{"formula": "In3AlN3Sb", "sg": "Cm", "xc": "PET-OMat-S (machine-learned potential)", "unit cell volume [Å³]": 291.9, "number of atoms in the cell": 16}
{"formula": "Mo", "sg": "Im-3m", "xc": "LDA", "unit cell volume [Å³]": 30.04, "number of atoms in the cell": 2}
{"formula": "BaPt2Zn3", "sg": "P6/mmm", "xc": "LDA", "unit cell volume [Å³]": 110.5, "number of formula units Z": 1}
{"formula": "K2NHS2O6", "sg": "C2/c", "xc": "r2SCAN", "unit cell volume [Å³]": 667.2, "number of formula units Z": 4}
{"formula": "VRuRhZn", "sg": "P4/nmm", "xc": "r2SCAN", "unit cell volume (8 atoms) [Å³]": 106.0}
{"formula": "Lu2C3N6", "sg": "C2/m", "xc": "r2SCAN", "unit cell volume [Å³]": 266.1, "number of atoms in the cell": 22}
{"formula": "RbOs2O6", "sg": "Fd-3m", "xc": "PBEsol", "unit cell volume [Å³]": 1032, "number of formula units Z": 8, "volume per atom [Å³]": 14.34}
{"formula": "FeCo2Ni", "sg": "P4/mmm", "xc": "PBEsol", "unit cell volume [Å³]": 42.30, "number of formula units Z": 1, "volume per atom [Å³]": 10.57}
{"formula": "CsSnTlCl6", "sg": "P312", "xc": "r2SCAN", "unit cell volume [Å³]": 338.7, "number of formula units Z": 1, "volume per atom [Å³]": 37.63}
{"formula": "Ag2VO(P2O7)", "sg": "P21/c", "xc": "r2SCAN+U", "unit cell volume (Z = 4) [Å³]": 653.1}
{"formula": "ScSeCl", "sg": "Pmmn", "xc": "HSE06+D3", "unit cell volume [Å³]": 152.2, "number of atoms in the cell": 6, "volume per atom [Å³]": 25.36}
{"formula": "HfZr2MoC4", "sg": "Cm", "xc": "PET-OMAD-S (machine-learned potential)", "unit cell volume (16 atoms) [Å³]": 189.1, "volume per atom [Å³]": 11.82}
{"formula": "Mg4Pd3Cd", "sg": "R-3m", "xc": "HSE06", "unit cell volume (hexagonal axes) [Å³]": 408.8, "number of formula units Z": 3}
{"formula": "AcCrReO6", "sg": "F-43m", "xc": "r2SCAN", "unit cell volume [Å³]": 459.4, "number of atoms in the cell": 36}
{"formula": "Sc2ReOs5B2", "sg": "P4/mbm", "xc": "r2SCAN", "unit cell volume (Z = 2) [Å³]": 269.8}
{"formula": "RuI3", "sg": "P-31m", "xc": "rVV10", "unit cell volume [Å³]": 263.3, "number of formula units Z": 2}
{"formula": "GeSi7", "sg": "R3m", "xc": "PBEsol", "unit cell volume (hexagonal axes) [Å³]": 488.2, "number of formula units Z": 3}
{"formula": "Sc4PtAg2Ga", "sg": "R-3m", "xc": "HSE06", "unit cell volume (hexagonal axes, Z = 3) [Å³]": 459.9}
{"formula": "SrCu4Se4", "sg": "P-3m1", "xc": "r2SCAN", "unit cell volume [Å³]": 180.6, "number of atoms in the cell": 9}
{"formula": "Sb3AlN3P", "sg": "P3m1", "xc": "MACE-MPA-0 (machine-learned potential)", "remark": "doubtful: it relaxed to a cell whose proportions differ from the given one's by over 8%", "unit cell volume (Z = 1) [Å³]": 177.0}
{"formula": "Mg2ZnP2", "sg": "Ibam", "xc": "PET-OMat-S (machine-learned potential)", "unit cell volume (20 atoms) [Å³]": 367.8}
{"formula": "TiWGe2", "sg": "P4mm", "xc": "PBE", "unit cell volume [Å³]": 63.20, "number of formula units Z": 1}
{"formula": "Ba3Ta2O3S4", "sg": "P63", "xc": "LDA", "unit cell volume [Å³]": 523.4, "number of atoms in the cell": 24, "volume per atom [Å³]": 21.81}
{"formula": "ilmenite-type ZnTiO3", "sg": "R-3", "xc": "PET-OMat-S (machine-learned potential)", "unit cell volume (hexagonal axes, Z = 6) [Å³]": 321.0}
{"formula": "A15 Nb3Ga", "xc": "rSCAN", "unit cell volume (Z = 2) [Å³]": 136.8}
{"formula": "La3Ru7", "sg": "P321", "xc": "r2SCAN", "unit cell volume [Å³]": 1210, "number of formula units Z": 6}
{"formula": "hcp YH3", "sg": "P63cm", "xc": "r2SCAN", "unit cell volume [Å³]": 229.4, "number of atoms in the cell": 24}
{"formula": "MgCdZn4Se2Te4", "sg": "C222", "xc": "HSE06", "unit cell volume [Å³]": 687.5, "number of formula units Z": 2, "volume per atom [Å³]": 28.65}
{"formula": "In2BiP", "sg": "I-42d", "xc": "HSE06", "unit cell volume [Å³]": 501.3, "number of formula units Z": 4}
{"formula": "SrCu3Zn2", "sg": "Cmcm", "xc": "r2SCAN", "unit cell volume (24 atoms) [Å³]": 416.6}
{"formula": "K2(HCO3)F·H2O", "sg": "P21/m", "xc": "r2SCAN+rVV10", "unit cell volume [Å³]": 271.0, "number of formula units Z": 2}
{"formula": "Hg3O(NO3)N", "sg": "P3m1", "xc": "r2SCAN+D4", "unit cell volume [Å³]": 137.0, "number of atoms in the cell": 9}